First-principles data

Y3LuO6 (space group C2), O_{i}
functional: hybrid DFT (HSE06)
E(0/2-) - E_VBM: 2.03 eV
E_CBM - E(0/2-): 3.56 eV

GeSi2O6 (space group C2/c), H_{i}
functional: hybrid DFT (HSE06)
E(+/-) - E_VBM: 4.60 eV
E_CBM - E(+/-): 2.03 eV

magnesium pyrovanadate (space group P-1), N_{O}, site 2i at 0.29 0.58 0.04
functional: hybrid DFT (HSE06)
remark: further charges may be stable
E(3+/+) - E_VBM: 1.57 eV
E_CBM - E(3+/+): 2.90 eV
E(+/-) - E_VBM: 2.35 eV
E_CBM - E(+/-): 2.12 eV

RbNa2BO3 (space group Pmmn), B vacancy
functional: hybrid DFT (HSE06)
E(2-/3-) - E_VBM: 4.04 eV
E_CBM - E(2-/3-): 0.81 eV